Crystal; Theory; Remark; Result
AlCu on a-SiO₂; r2SCAN; a learned potential made the glass; "effective work function 4.118 eV; electrode work function (WF) after interface cleavage 4.355 eV; unrelaxed Wad 0.535 J m-2"
HfZr on amorphous Al2O3; r2SCAN; "a learned potential made the glass; this method failed a lab check: effective work function on HfO₂"; effective work function 3.693 eV